Simulation summary

Task: estimate the r2SCAN meta-GGA result for Sc6Co5Ni (Cmmm).
Answer: B$_0$ 102 GPa

Task: estimate the r2SCAN+rVV10 result for monoclinic AgSnP$_2$Se$_6$ (C2, monoclinic).
Answer: B$_0$ 27 GPa

Task: estimate the r2SCAN meta-GGA result for orthorhombic SrIrO$_4$ (strontium iridium oxide) (Cmc2$_1$, orthorhombic).
Answer: B$_0$ 112 GPa

Measurements on Ni2SiO4 (Fd-3m) find a bulk modulus of 227 GPa (spinel, isothermal, K' fixed at 4).
Q: What does r2SCAN meta-GGA give for gamma-dinickel orthosilicate?
A: The B$_0$ is 228 GPa.

Q: What does r2SCAN+rVV10 give for monoclinic Fe$_8$SnSe$_{18}$ (iron tin selenide) (P2$_1$/c, monoclinic)?
A: The B$_0$ is 114 GPa.

Task: estimate the r2SCAN meta-GGA result for Y2Ni4RuGe3 (P-4m2).
Answer: B$_0$ 142 GPa

Task: estimate the r2SCAN meta-GGA result for orthorhombic PbIn$_2$S$_4$ (lead indium sulfide) (Pnma, orthorhombic).
Answer: B$_0$ 63 GPa

Q: What does r2SCAN meta-GGA give for rhombohedral Ba-Mg-In compound Ba$_4$MgIn$_2$ (R$\bar{3}$m, rhombohedral)?
A: The B$_0$ is 18 GPa.

Task: estimate the DFT (PBEsol) result for monoclinic Fe-Ga-Al compound Fe$_6$Ga$_2$Al (C2/m, monoclinic).
Answer: B$_0$ 168 GPa

Task: estimate the r2SCAN meta-GGA result for rhombohedral BeZn$_6$Se$_7$ (beryllium zinc selenide) (R3m, rhombohedral).
Answer: B$_0$ 67 GPa

Q: What does r2SCAN meta-GGA give for hexagonal Zr$_4$InGaN$_2$ (zirconium indium gallium nitride) (P$\bar{6}$m2, hexagonal)?
A: The B$_0$ is 150 GPa.

Q: What does r2SCAN+rVV10 give for tetragonal ordered Mg$_{0.75}$Hg$_{0.25}$Te (I$\bar{4}$2m, tetragonal)?
A: The B$_0$ is 40 GPa.